Simulation summary

Crystal; Space group; Case; Functional; Remark; Result
ScInS2; R-3m; hole trapped by its own lattice distortion; r²SCAN; no self-trapped carrier was found; trapping energy 0.00 eV
C2H9AgN2O2; P21/c; -; r2SCAN+rVV10; -; "hole effective mass along [001] 0.48 m_e; effective mass of holes normal to the (100) plane 14 m_e"